formula, symmetry, theory, remark, result
SnSiO4, P2/c, r²SCAN, doubtful, hole effective mass mh* harmonically averaged over directions 2.004 m₀
CaMn4Al8, I4/mmm, r²SCAN, -, maximum local magnetic moment 3.09 Bohr magnetons; μ0M 0.00 T; abs((N_↑ − N_↓)/(N_↑ + N_↓)) at EF 0.00 %; FM stabilisation energy against the most favourable competing order -18 meV per magnetic atom